We ran r²SCAN on MnPd₂Pb (Fm-3m) and found that its cell volume V is 276.3 Å³ and its number of formula units Z is 4.

When Zn2SSe (R3m) is calculated with PBE+D3, the cell volume V (hexagonal axes) is 253.0 Å³ and the number of formula units Z is 3.

When ordered Si₀.₅Sn₀.₁₂₅Ge₀.₃₇₅ (Pm) is calculated with GGA-PBE, the cell volume V is 187.0 Å³ and the number of atoms in the cell is 8.

When Ti6N (P-31m) is calculated with r²SCAN, the cell volume V is 107.7 Å³ and the number of atoms in the cell is 7.